{"compound": "Ni7Fe22O40", "space_group": "P-1", "method": "r²SCAN+U", "conventional cell volume (Z = 1) [Å³]": 734.2}
{"compound": "GeTiO4", "space_group": "Cmmm", "method": "DFT-PBE", "conventional cell volume [Å³]": 123.0, "number of atoms in the cell": 12}
{"compound": "ordered MgSe0.5Te0.5", "space_group": "P3m1", "method": "PBE0+SOC", "conventional cell volume [Å³]": 119.6, "number of atoms in the cell": 4}
{"compound": "SnWSe4", "space_group": "P3m1", "method": "rev-vdW-DF2", "conventional cell volume (Z = 1) [Å³]": 141.6, "volume per atom [Å³]": 23.61}
{"compound": "Bi2Ga2Te3", "space_group": "R-3m", "method": "DFT (LDA)", "conventional cell volume (hexagonal axes) [Å³]": 582.5, "number of formula units Z": 3}
{"compound": "V3SiB5", "space_group": "Cmcm", "method": "DFT-PBE", "conventional cell volume [Å³]": 308.9, "number of atoms in the cell": 36}
{"compound": "Ge3Si", "space_group": "P-3m1", "method": "GFN1-xTB (tight binding)", "conventional cell volume [Å³]": 189.7, "number of formula units Z": 2}
{"compound": "Al2NiZr3N", "space_group": "Fd-3m", "method": "DFT-r2SCAN", "conventional cell volume (112 atoms) [Å³]": 1737}
{"compound": "SnAgF8", "space_group": "Cc", "method": "DFT-r2SCAN", "conventional cell volume (40 atoms) [Å³]": 555.2}
{"compound": "CaAu4P2", "space_group": "R-3m", "method": "SOGGA", "conventional cell volume (hexagonal axes) [Å³]": 377.8, "number of atoms in the cell": 21}
{"compound": "Hf3Rh5", "space_group": "Pbam", "method": "DFT-r2SCAN", "conventional cell volume [Å³]": 257.8, "number of atoms in the cell": 16, "volume per atom [Å³]": 16.11}
{"compound": "AgK2Cl2F2", "space_group": "Cmce", "method": "DFT-r2SCAN", "conventional cell volume [Å³]": 615.2, "number of atoms in the cell": 28}
{"compound": "Pb5Sb", "space_group": "R32", "method": "DFT-PBE", "conventional cell volume (hexagonal axes, 18 atoms) [Å³]": 558.6}
{"compound": "Ag5Pt", "space_group": "Pmmm", "method": "GAM", "conventional cell volume [Å³]": 110.8, "number of formula units Z": 1}
{"compound": "LaPtNiGa", "space_group": "R3m", "method": "DFT (LDA)", "conventional cell volume (hexagonal axes, Z = 3) [Å³]": 224.2}
{"compound": "Ga3PAs2", "space_group": "Cm", "method": "GFN1-xTB (tight binding)", "conventional cell volume (Z = 2) [Å³]": 281.5, "volume per atom [Å³]": 23.46}
{"compound": "PbGe4S2Te3", "space_group": "Cm", "method": "DFT-PBEsol", "conventional cell volume [Å³]": 493.0, "number of atoms in the cell": 20}
{"compound": "Zn2InGaO5", "space_group": "P63/mmc", "method": "DFT-r2SCAN", "conventional cell volume [Å³]": 211.0, "number of formula units Z": 2}
{"compound": "NbSbSe4", "space_group": "P3", "method": "r²SCAN+rVV10", "conventional cell volume (Z = 12) [Å³]": 1817}
{"compound": "ReAgF6", "space_group": "R-3", "method": "DFT-r2SCAN", "conventional cell volume (hexagonal axes, Z = 3) [Å³]": 369.8}
{"compound": "Na2CoSiO4", "space_group": "Pc", "method": "r²SCAN+rVV10", "conventional cell volume (Z = 2) [Å³]": 198.1, "volume per atom [Å³]": 12.38}
{"compound": "IrGaGe3", "space_group": "P3121", "method": "DFT-r2SCAN", "conventional cell volume [Å³]": 261.8, "number of formula units Z": 3}
{"compound": "Co3Li4OF8", "space_group": "Cm", "method": "DFT-r2SCAN", "conventional cell volume [Å³]": 299.3, "number of formula units Z": 2}
{"compound": "In2AlP3", "space_group": "C2/m", "method": "DFT-PBEsol", "conventional cell volume [Å³]": 228.9, "number of formula units Z": 2}
{"compound": "AuMnCl4", "space_group": "C2/c", "method": "r²SCAN+U+rVV10", "conventional cell volume [Å³]": 676.6, "number of formula units Z": 4}
{"compound": "Rh2KTe2", "space_group": "I4/mmm", "method": "DFT-r2SCAN", "conventional cell volume [Å³]": 252.1, "number of formula units Z": 2, "volume per atom [Å³]": 25.21}
{"compound": "cadmium sulfide", "space_group": "P3221", "method": "rev-vdW-DF2", "remark": "doubtful", "conventional cell volume (Z = 3) [Å³]": 126.7, "volume per atom [Å³]": 21.12}
{"compound": "GaLaSi", "space_group": "P-6m2", "method": "DFT-r2SCAN", "remark": "doubtful: two programs disagree under PBEsol", "conventional cell volume [Å³]": 67.43, "number of formula units Z": 1, "volume per atom [Å³]": 22.48}
{"compound": "Sn3HgCs2Se8", "space_group": "P212121", "method": "optB86b-vdW", "conventional cell volume (Z = 4) [Å³]": 1860}
{"compound": "In6Sc5", "space_group": "Immm", "method": "DFT-PBEsol", "conventional cell volume (Z = 2) [Å³]": 497.9}
{"compound": "InCu2Sr2", "space_group": "Immm", "method": "DFT-r2SCAN", "conventional cell volume [Å³]": 255.2, "number of formula units Z": 2}
{"compound": "InCo4Se8", "space_group": "F-43m", "method": "DFT-r2SCAN", "conventional cell volume [Å³]": 1071, "number of formula units Z": 4, "volume per atom [Å³]": 20.60}